DFT results

interstitial Cl at the Ti(0001)/4H-SiC(0001) interface, areal density 3.05 × 10¹⁴ cm⁻² | DFT-r2SCAN (remark: a lone dopant may differ; an idealized interface; this method failed its lab check on Si and Ge) | change in n-type Schottky barrier height (doped − undoped) 0.02 eV